crystal, symmetry, method, remark, result
PdPtSi, No. 129, r2SCAN meta-GGA, -, volume of the conventional unit cell 90.31 Å³; number of formula units Z 2
hexagonal K3Bi, No. 194, HSE06 hybrid DFT, -, volume of the conventional unit cell (8 atoms) 364.7 Å³
Cs2AuN3, No. 127, r2SCAN+rVV10, -, unit cell volume (Z = 2) 316.2 Å³
SnGeSb2, I-42d, DFT-LDA, -, cell volume (16 atoms) 410.2 Å³
AuInCl4, No. 82, r2SCAN+rVV10, -, cell volume V 326.2 Å³; number of formula units Z 2; volume per atom 27.18 Å³
MgFe2O4, No. 74, PBE+D3, D3 may have made this false, conventional cell volume (Z = 4) 289.8 Å³
CsK2P2, No. 12, r2SCAN+rVV10, -, unit-cell volume 1229 Å³; number of formula units Z 8
HfZrRh4, No. 216, DFT (PBEsol), -, unit cell volume 383.3 Å³; number of formula units Z 4; volume per atom 15.97 Å³
P13C2, No. 166, DFT (PBEsol), -, conventional cell volume (hexagonal axes) 734.1 Å³; number of atoms in the cell 45
Cu2MoWO7, No. 2, PET-MAD-S 1.6 (machine-learned potential), -, conventional cell volume 265.9 Å³; number of formula units Z 2
ZnSe, No. 160, r2SCAN meta-GGA, -, cell volume (hexagonal axes) 545.7 Å³; number of atoms in the cell 24
Be4CdPo3Te2, No. 44, r2SCAN meta-GGA, -, unit-cell volume 527.4 Å³; number of atoms in the cell 20; volume per atom 26.37 Å³
C5H5I3GaN, No. 14, BEEF-vdW, -, unit-cell volume (Z = 4) 1324 Å³; volume per atom 22.07 Å³
Pb3CrO6, No. 2, HSE06 hybrid DFT, -, cell volume V (Z = 2) 352.2 Å³
Ba2ZnCd, No. 123, HSE06 hybrid DFT, -, cell volume V 149.0 Å³; number of formula units Z 1; volume per atom 37.25 Å³
InP, Cmc21, GFN1-xTB (tight binding), -, unit cell volume (8 atoms) 213.7 Å³; volume per atom 26.71 Å³
MoSiSb, No. 107, r2SCAN+D3(BJ)+SOC, -, volume of the unit cell (6 atoms) 100.2 Å³
LaTiO2N, No. 24, r2SCAN meta-GGA, -, cell volume (20 atoms) 245.8 Å³
RhSn2, Fm-3m, r2SCAN meta-GGA, -, volume of the unit cell 255.5 Å³; number of formula units Z 4
Sc5AlN6, No. 12, DFT (PBE), -, volume of the conventional unit cell (24 atoms) 264.4 Å³
AgZn2InSe4, R3m, r2SCAN+rVV10, -, "unit cell volume (hexagonal axes, Z = 3) 539.5 Å³; volume per atom 22.48 Å³"
Cs3Nb8O12, No. 139, r2SCAN meta-GGA, -, conventional cell volume 728.2 Å³; number of formula units Z 2
Cd3Hg2Te5, No. 160, Stillinger-Weber (force field), -, cell volume V (hexagonal axes) 1016 Å³; number of formula units Z 3; volume per atom 33.87 Å³
CoNi2Pd, P4/mmm, BEEF-vdW, -, unit cell volume (4 atoms) 49.23 Å³
ordered Sb2S1.5SeTe0.5, No. 156, BEEF-vdW, -, volume of the unit cell 291.9 Å³; number of atoms in the cell 10
Li4Ca2MgSi2N6, No. 12, r2SCAN meta-GGA, -, volume of the conventional unit cell 320.4 Å³; number of formula units Z 2; volume per atom 10.68 Å³
CaF2, No. 225, DFT-LDA, -, cell volume V 151.1 Å³; number of formula units Z 4
Bi6FeNb3O18, No. 1, r2SCAN meta-GGA, -, volume of the unit cell 383.3 Å³; number of atoms in the cell 28
half-Heusler HfNiSi, -, rSCAN, -, cell volume (12 atoms) 189.0 Å³; volume per atom 15.75 Å³
Li2SiS3, No. 36, PET-MAD-S 1.6 (machine-learned potential), -, volume of the unit cell 469.9 Å³; number of formula units Z 4; volume per atom 19.58 Å³
Ba4CuZn, No. 123, rVV10, -, unit-cell volume 245.5 Å³; number of atoms in the cell 6
NaAg2AlCl6, R3, r2SCAN meta-GGA, -, cell volume V (hexagonal axes) 666.2 Å³; number of formula units Z 3; volume per atom 22.21 Å³